First-principles data

Within MS-B86bl, Co5 Cu1 Ni2 (Cmmm, no. 65) (using the Pt₂Co₅Cu cell parameters) is found to have a net moment of 1.3 μB/atom.